At the r2SCAN+rVV10 level, Ge$_{3}$AsTe$_{6}$ (P2$_{1}$/m) shows a unit cell volume (20 atoms) of 577.6 Å³.
At the r2SCAN+U level, V7(PO4)6 (P-1) shows a volume of the unit cell of 413.7 Å³ and a number of atoms in the cell of 37.
At the SevenNet-0 (machine-learned potential) level, RuOsLi$_{2}$F$_{12}$ (C2) shows a volume of the unit cell (32 atoms) of 416.0 Å³.
According to PBEsol, SnGeSi$_{8}$C$_{10}$ (Pm) has a cell volume V (20 atoms) of 220.4 Å³.